Calculated properties

| Compound | Space group | Case | Functional | Result |
|---|---|---|---|---|
| tetragonal SrCrCl₄ | I4/mcm, #140 | double counting: following, kelvin: 600 | PBEsol+DMFT at 600 K | DMFT magnetic-ion character of the band-edge states (lesser of the two edge values, 0 if there is no gap or a broad band defines it) 77 %; DMFT lasting moment m averaged over the Cr sites 4.0 Bohr magnetons |
| orthorhombic Si₂GeSn | Fmm2, #42 | -0.5% uniaxial strain parallel to [010] | GGA-PBE | strain energy Es 0.156 meV atom⁻¹; applied uniaxial stress (σ > 0 for tension) -0.353 GPa |
| monoclinic Y₂HfTiO₇ | Cm, #8 | ε_biax = -0.5% in the (100) plane | GGA-PBEsol | lattice constant a 6.773 Å; b-axis length 9.346 Å; lattice parameter c 5.354 Å; D_calc 5.136 g/cc; nearest-neighbor distance averaged over all atoms 1.939 Å; shortest Hf nearest-neighbour distance 1.949 Å |
| hexagonal CoAs | P6₃/mmc, #194 | - | GGA-PBEsol | (ρλ)_ab 7.486 10⁻¹⁶ Ω m²; ρλ along the c-axis 9.937 10⁻¹⁶ Ω m² |
| tetragonal WGeSi | I4mm, #107 | - | r2SCAN meta-GGA | D_calc 11.07 g/cc; cohesive energy 5.57 eV per atom; electronic density of states at the Fermi level N(EF) 0.079 per eV per atom |
| orthorhombic Cs₂HfO₃ | Cmcm, #63 | - | r2SCAN+rVV10 | heat of formation -2.7 eV per atom |
| monoclinic Li₂Ni₂TiO₅ | C2/m, #12 | - | r2SCAN+U | V/N 9 Å³/atom |
| monoclinic LiMnGa₂O₅ | C2/m, #12 | - | r2SCAN+U | V/N 10 Å³/atom |